DFT results

Calculations on WMoSe4 in P-6m2 (at 300 K) with r2SCAN+rVV10 yield a median mean free path of heat-carrying phonons of 140 nm, a median heat-carrier speed of 2.7 km s⁻¹ and a median heat-carrier lifetime of 44 ps.
With r²SCAN, we obtain for Y2NiTe in Cmcm, No. 63 a Ni–Ni nearest-neighbor distance of 2.61 Å, a d_NN(Y–Ni) of 2.77 Å and a d_NN(Y–Te) of 3.11 Å.
Calculations on FeRh2Ga3 in P4/mmm, No. 123 with PBEsol yield a B_0 of 211 GPa.
With HSE06, we obtain for Zr2Mo in C2/m a density of electronic states g(E) within roughly 0.2 eV on either side of the Fermi level of 1.126 states/eV per atom and a ⟨v_F⟩ of 3.628 10⁵ m/s.
Calculations on Fd-3m MgAl2O4(110) grown on F-43m AlAs(110) with r2SCAN+rVV10 yield a work of separation (WoS) of 1.59 J/m2, a shortest interatomic distance across the interface of 1.81 Å and an interface dipole of -1.54 eV.
Calculations on Cu2Au3 in C2/m, No. 12 with r²SCAN yield a formation energy per atom of -0.03 eV/atom.
Calculations on BaGd2CoO5 in Immm, No. 71 with HSE06 yield a computed band-gap energy of 3.15 eV.
Calculations on electrons in the conduction band of SiP2O7 in P21/c, No. 14 with HSE06 + spin-orbit coupling yield a maximum PF/τ at 300 K of 2.9 ×10¹⁰ W/(m K² s), a maximum PF/τ at 600 K of 8.1 ×10¹⁰ W/(m K² s) and a maximum PF/τ at 900 K of 15 ×10¹⁰ W/(m K² s).